Calculated properties

LDA run on half-Heusler IrNbGe finished: cell volume (12 atoms) = 206.5 Å³
HSE06 run on KTiO(OH)3 (space group P213) finished: cell volume = 502.6 Å³, number of formula units Z = 4
MACE-MPA-0 (machine-learned potential) run on TeS3 (space group Im-3m) finished: cell volume = 166.0 Å³, number of atoms in the cell = 8, volume per atom = 20.75 Å³
PET-MAD-S 1.6 (machine-learned potential) run on Au5CaSi2 (space group Immm) finished: cell volume = 304.3 Å³, number of formula units Z = 2, volume per atom = 19.02 Å³
r2SCAN run on Cu2RhTiO6 (space group P21) finished: cell volume (80 atoms) = 819.2 Å³
PBE+D3(BJ) run on SbScSe2Te (space group R3m) finished: cell volume (hexagonal axes) = 393.3 Å³, number of formula units Z = 3
r2SCAN run on RhMg2H7 (space group Fm-3m) finished: cell volume (40 atoms) = 289.6 Å³
PBEsol run on CrMo2W (space group F-43m) finished: cell volume (16 atoms) = 231.0 Å³
r²SCAN+U run on Cr2YCaO8 (space group F222) finished: cell volume = 637.9 Å³, number of formula units Z = 4
r²SCAN+D3(BJ) run on TaMo2SeS5 (space group Cm) finished: cell volume = 335.9 Å³, number of formula units Z = 2, volume per atom = 18.66 Å³
MACE-MPA-0 (machine-learned potential) run on AlCuTi2 (space group P4/mmm) finished: cell volume = 60.51 Å³, number of formula units Z = 1
PBEsol run on NiFe2Mn (space group I4/mmm) (remark: doubtful) finished: cell volume = 85.33 Å³, number of formula units Z = 2, volume per atom = 10.67 Å³
r²SCAN+D3(BJ) run on AlB3N4 (space group Imm2) finished: cell volume (Z = 2) = 164.8 Å³
r2SCAN run on Cu5Al (space group P-62m) finished: cell volume = 71.04 Å³, number of atoms in the cell = 6
LAK run on ordered AlAs0.25P0.75 (space group P-43m) finished: cell volume (8 atoms) = 171.3 Å³
r²SCAN+rVV10 run on Ce4Ni3N7 (space group Immm) finished: cell volume (Z = 2) = 346.1 Å³
PBE+D3(BJ) run on H2CdO2 (space group P-3m1) finished: cell volume (5 atoms) = 49.85 Å³
r2SCAN run on SnInV6 (space group Pm-3) finished: cell volume = 127.7 Å³, number of atoms in the cell = 8
r²SCAN+rVV10 run on InSeI (space group P3m1) finished: cell volume (3 atoms) = 103.3 Å³, volume per atom = 34.42 Å³
r2SCAN run on ordered Hg0.4Zn0.6Te (space group I-4m2) finished: cell volume (20 atoms) = 624.5 Å³
RPBE run on rocksalt HfN finished: cell volume = 95.87 Å³, number of formula units Z = 4, volume per atom = 11.98 Å³
PBEsol run on YBa4SbO8 (space group Cmmm) finished: cell volume = 472.7 Å³, number of formula units Z = 2, volume per atom = 16.88 Å³
rev-vdW-DF2 run on MgI (space group P-3m1) finished: cell volume = 147.6 Å³, number of formula units Z = 2, volume per atom = 36.91 Å³
PBEsol run on Sr3NbHf2O9 (space group P4/mmm) finished: cell volume (15 atoms) = 202.5 Å³
r2SCAN run on Rb2GeClBr3 (space group Immm) finished: cell volume (Z = 2) = 490.9 Å³
GFN1-xTB (tight binding) run on fcc Pd finished: cell volume (4 atoms) = 63.35 Å³
r2SCAN run on PdRaI6 (space group R-3m) finished: cell volume (hexagonal axes, Z = 3) = 963.1 Å³, volume per atom = 40.13 Å³
r²SCAN+rVV10 run on Sb4O4TeS (space group Cmmm) finished: cell volume (Z = 2) = 344.7 Å³, volume per atom = 17.24 Å³
r2SCAN run on Be2SnSiAs4 (space group Pc) finished: cell volume (16 atoms) = 329.0 Å³
SevenNet-l3i5 (machine-learned potential) run on Ga2Zn3Pt3 (space group Pmm2) finished: cell volume (8 atoms) = 121.8 Å³, volume per atom = 15.22 Å³
r2SCAN run on RbPt2S3 (space group R-3m) finished: cell volume (hexagonal axes) = 880.7 Å³, number of atoms in the cell = 36
PBEsol run on Sc3SeTe2 (space group Immm) finished: cell volume (12 atoms) = 274.7 Å³, volume per atom = 22.89 Å³